Calculated properties

Task: estimate the r2SCAN+rVV10 result for Li26AgBi9 (space group P31m).
Answer: cell volume 671.0 Å³, number of formula units Z 1 and volume per atom 18.64 Å³

Q: What does DFT (PBEsol) give for FeIrB (space group Fdd2)?
A: The conventional cell volume (Z = 16) is 535.6 Å³.

Q: What does r2SCAN+rVV10 give for MoS4 (space group P2/m)?
A: The unit cell volume (Z = 2) is 217.9 Å³.

Task: estimate the DFT (PBEsol) result for orthorhombic dicalcium germanate (space group Pbam, No. 55).
Answer: volume of the unit cell (Z = 2) 164.0 Å³

Q: What does PET-OMAD-S (machine-learned potential) give for SnGe5 (space group P63mc)?
A: The volume of the conventional unit cell (12 atoms) is 296.3 Å³.

Q: What does DFT (r2SCAN) give for triclinic AlGa14NiO24 (space group P1, No. 1)?
A: The cell volume V is 416.4 Å³ and the number of formula units Z is 1.

Q: What does DFT (r2SCAN) give for orthorhombic TcLi3O4 (space group Cmmm, No. 65)?
A: The unit-cell volume is 139.4 Å³ and the number of atoms in the cell is 16.

Q: What does DFT (PBE) give for tetragonal SnTiPbBaO6 (space group P42/mmc, No. 131)?
A: The unit cell volume (Z = 2) is 270.3 Å³.

Task: estimate the r2SCAN+rVV10 result for trigonal SnNaC3 (space group P-3m1, No. 164).
Answer: unit cell volume 168.8 Å³ and number of atoms in the cell 10

Task: estimate the DFT (r2SCAN) result for monoclinic GaCu2TeSe2 (space group Cc, No. 9).
Answer: cell volume 549.6 Å³ and number of formula units Z 4

Q: What does rev-vdW-DF2 give for rhombohedral ZrPbTe3 (space group R3m, No. 160)?
A: The unit-cell volume (hexagonal axes, Z = 3) is 483.6 Å³.

Q: What does DFT (PBE) give for hexagonal ordered Ba0.5Sr0.5ZrS3 (space group P-6m2, No. 187)?
A: The cell volume V is 253.5 Å³ and the number of atoms in the cell is 10.

Task: estimate the DFT (r2SCAN) result for orthorhombic calcium thioaluminate (space group Imma, No. 74).
Answer: unit cell volume 569.8 Å³ and number of formula units Z 4

Q: What does DFT (PBEsol) give for Ni6AuCu2Sn3 (space group P-3m1)?
A: The unit cell volume (Z = 1) is 159.6 Å³.

Q: What does optPBE-vdW give for monoclinic BT2 (space group C2, No. 5)?
A: The unit cell volume (Z = 6) is 629.5 Å³.

Task: estimate the DFT (r2SCAN) result for tetragonal TlPd7 (space group P4/mmm, No. 123).
Answer: cell volume V 125.6 Å³ and number of atoms in the cell 8

Task: estimate the r2SCAN+rVV10 result for cubic CaSr3Br8 (space group Pm-3m, No. 221).
Answer: volume of the conventional unit cell 387.0 Å³ and number of formula units Z 1

Q: What does hybrid DFT (HSE06) give for rhombohedral La5SeP4 (space group R-3m, No. 166)?
A: The unit cell volume (hexagonal axes, 30 atoms) is 831.4 Å³ and the volume per atom is 27.71 Å³.

Task: estimate the DFT-LDA result for SnSi5 (space group P2/m).
Answer: cell volume 259.3 Å³ and number of formula units Z 2

Task: estimate the hybrid DFT (HSE06) result for tetragonal HgMgS2 (space group I-42d, No. 122).
Answer: unit-cell volume 387.8 Å³ and number of formula units Z 4

Q: What does HSE12 give for orthorhombic ZnCo2Si (space group Cmmm, No. 65)?
A: The cell volume V is 85.37 Å³, the number of formula units Z is 2 and the volume per atom is 10.67 Å³.

Q: What does DFT (r2SCAN) give for trigonal HfZr2CN2 (space group P-3m1, No. 164)?
A: The cell volume V (Z = 1) is 73.69 Å³.

Q: What does hybrid DFT (HSE06) give for tetragonal Pb3RhBa (space group I4mm, No. 107)?
A: The cell volume V (10 atoms) is 289.4 Å³.

Q: What does DFT (PBE) give for ZrV2C2 (space group P21212)?
A: The conventional cell volume is 240.0 Å³ and the number of atoms in the cell is 20.